Computed values

We ran r2SCAN+rVV10 on Y8Sn3AsTe4 (space group R-3m) and found that its energy above the hull (EAH) is 11 meV per atom, its cohesion energy is 5.05 eV/atom, its DOS at the Fermi level is 0.20 per eV per atom, its unrenormalised electronic heat capacity coefficient is 7.5 mJ/(mol K²), its mass per unit volume is 5.90 g/cm³ and its SOC-corrected formation energy is -1.409 eV/atom.
We ran r2SCAN+rVV10 on La8P3Te4S (space group R-3m) and found that its energy above the hull (EAH) is 0.0 meV per atom, its cohesion energy is 5.58 eV/atom, its DOS at the Fermi level is 0.39 per eV per atom, its unrenormalised electronic heat capacity coefficient is 14.9 mJ/(mol K²), its mass per unit volume is 6.00 g/cm³ and its SOC-corrected formation energy is -1.976 eV/atom.
We ran r2SCAN+rVV10 on Y8SnBi5 (space group I-4) and found that its energy above the hull (EAH) is 41 meV per atom, its cohesion energy is 4.60 eV/atom, its DOS at the Fermi level is 0.43 per eV per atom, its unrenormalised electronic heat capacity coefficient is 14.0 mJ/(mol K²), its mass per unit volume is 7.63 g/cm³ and its SOC-corrected formation energy is -0.935 eV/atom.
We ran r2SCAN+rVV10 on Cs2KMnAs2 (space group Ibam) and found that its energy above the hull (EAH) is 52 meV per atom, its cohesion energy is 2.57 eV/atom, its DOS at the Fermi level is 0.24 per eV per atom, its unrenormalised electronic heat capacity coefficient is 3.42 mJ/(mol K²) and its mass per unit volume is 4.14 g/cm³.